crystal; space group; functional; result
Po3TeO9; R-3; r2SCAN+rVV10; total magnetic moment per atom 0.00 μB/atom
LiSrWN3; Pna21; r²SCAN; "volumetric mass density 5.51 g/cm³; atomisation energy per atom 5.28 eV atom⁻¹"